First-principles data

At the r2SCAN+rVV10 with HSE06 band edges level, Mg on In's site in InAl2As3 (space group Cc) (in the growth that favours it most) shows a formation energy with Fermi level in mid gap of 0.20 eV.
According to r2SCAN+rVV10 with HSE06 band edges, the Sr(Rb) defect in RbAuBr₄ (space group No. 14) (chemical potentials set by the host's decomposition products) (remark: further charges may be stable) has a formation energy with Fermi level in mid gap of 0.38 eV.